DFT (r2SCAN) gives antimony-121 Mössbauer spectra of La3Sb5O12 (#217) an average isomer shift relative to InSb of -2.92 mm/s.